DFT results

With r2SCAN, we obtain for monoclinic TlAlCr$_2$O$_8$ in C2/m a conduction-band density-of-states effective mass of 3.8 mₑ, a conduction band effective density of states N$_c$ at 300 K of 1.9e+20 cm⁻³, a splitting between the lowest and second-lowest conduction bands of 0.20 eV, an effective mass of a hole (m*$_h$) of 2.6 mₑ, a density of states effective mass of holes of 9.0 mₑ and a valence-band effective DOS at 300 K of 6.8e+20 cm⁻³. Calculations on orthorhombic H$_2$Te$_2$O$_3$F$_4$ in Fdd2 with r2SCAN+rVV10 yield a conduction-band density-of-states effective mass of 7.7 mₑ, a conduction band effective density of states N$_c$ at 300 K of 5.3e+20 cm⁻³, a splitting between the lowest and second-lowest conduction bands of 0.12 eV, an effective mass of a hole (m*$_h$) of 5.9 mₑ, a density of states effective mass of holes of 10 mₑ and a valence-band effective DOS at 300 K of 8.3e+20 cm⁻³. With r2SCAN+U, we obtain for tetragonal NaBaUO$_4$ in I4mm a conduction-band density-of-states effective mass of 7.5 mₑ, a conduction band effective density of states N$_c$ at 300 K of 5.1e+20 cm⁻³, an energy offset of the next same-spin conduction band of 0.00 eV, a density of states effective mass of holes of 31 mₑ, a valence-band effective DOS at 300 K of 4.3e+21 cm⁻³ and an energy separation to the next valence band of the same spin of 1.27 eV. Calculations on monoclinic LaCuMgSe$_3$ in P2$_1$/m with r2SCAN yield a conduction-band density-of-states effective mass of 0.59 mₑ, a conduction band effective density of states N$_c$ at 300 K of 1.1e+19 cm⁻³, a splitting between the lowest and second-lowest conduction bands of 0.33 eV, an effective mass of a hole (m*$_h$) of 1.2 mₑ, a density of states effective mass of holes of 2.5 mₑ and a valence-band effective DOS at 300 K of 1e+20 cm⁻³. With r2SCAN, we obtain for trigonal ScAlIrO$_6$ in P$\bar{3}$1c a conduction-band density-of-states effective mass of 7.3 mₑ, a conduction band effective density of states N$_c$ at 300 K of 5e+20 cm⁻³, an energy offset of the next same-spin conduction band of 0.00 eV, an effective mass of a hole (m*$_h$) of 10 mₑ, a density of states effective mass of holes of 13 mₑ and a valence-band effective DOS at 300 K of 1.1e+21 cm⁻³. With r2SCAN+rVV10, we obtain for C10H11Cl4CuN3 in P-1 a conduction-band density-of-states effective mass of 16 mₑ, a conduction band effective density of states N$_c$ at 300 K of 1.7e+21 cm⁻³, an energy offset of the next same-spin conduction band of 1.44 eV, an effective mass of a hole (m*$_h$) of 31 mₑ, a density of states effective mass of holes of 14 mₑ and a valence-band effective DOS at 300 K of 1.2e+21 cm⁻³. Calculations on monoclinic CaAl$_4$O$_7$ in C2/c with r2SCAN yield a conduction-band density-of-states effective mass of 0.46 mₑ, a conduction band effective density of states N$_c$ at 300 K of 7.8e+18 cm⁻³, a splitting between the lowest and second-lowest conduction bands of 2.17 eV, an effective mass of a hole (m*$_h$) of 5.6 mₑ, a density of states effective mass of holes of 7.3 mₑ and a valence-band effective DOS at 300 K of 5e+20 cm⁻³. With r2SCAN, we obtain for tetragonal Ag$_2$BeGeSe$_4$ in I$\bar{4}$ a conduction-band density-of-states effective mass of 0.15 mₑ, a conduction band effective density of states N$_c$ at 300 K of 1.5e+18 cm⁻³, a splitting between the lowest and second-lowest conduction bands of 1.38 eV, an effective mass of a hole (m*$_h$) of 0.72 mₑ, a density of states effective mass of holes of 0.88 mₑ and a valence-band effective DOS at 300 K of 2.1e+19 cm⁻³. Calculations on Ca2AlSbO6 in P21/c with r2SCAN yield a conduction-band density-of-states effective mass of 0.53 mₑ, a conduction band effective density of states N$_c$ at 300 K of 9.6e+18 cm⁻³, a splitting between the lowest and second-lowest conduction bands of 1.60 eV, an effective mass of a hole (m*$_h$) of 2.4 mₑ, a density of states effective mass of holes of 4.4 mₑ and a valence-band effective DOS at 300 K of 2.3e+20 cm⁻³. Calculations on trigonal CsNi$_2$Se$_3$ in P$\bar{3}$m1 with r2SCAN+rVV10 yield a conduction-band density-of-states effective mass of 3.3 mₑ, a conduction band effective density of states N$_c$ at 300 K of 1.5e+20 cm⁻³, a splitting between the lowest and second-lowest conduction bands of 0.46 eV, an effective mass of a hole (m*$_h$) of 2.9 mₑ, a density of states effective mass of holes of 6.6 mₑ and a valence-band effective DOS at 300 K of 4.2e+20 cm⁻³. With r2SCAN+rVV10, we obtain for rhombohedral Li$_4$SmY$_3$Te$_8$ in R$\bar{3}$m a conduction-band density-of-states effective mass of 1.0 mₑ, a conduction band effective density of states N$_c$ at 300 K of 2.6e+19 cm⁻³, a splitting between the lowest and second-lowest conduction bands of 0.00 eV, an effective mass of a hole (m*$_h$) of 0.57 mₑ, a density of states effective mass of holes of 1.4 mₑ and a valence-band effective DOS at 300 K of 4.3e+19 cm⁻³. With r2SCAN+rVV10, we obtain for trigonal ordered Cs$_{1.5}$Li$_{0.5}$MgBr$_4$ in P$\bar{3}$m1 a conduction-band density-of-states effective mass of 0.37 mₑ, a conduction band effective density of states N$_c$ at 300 K of 5.6e+18 cm⁻³, a splitting between the lowest and second-lowest conduction bands of 1.12 eV, an effective mass of a hole (m*$_h$) of 5.3 mₑ, a density of states effective mass of holes of 8.3 mₑ and a valence-band effective DOS at 300 K of 6e+20 cm⁻³.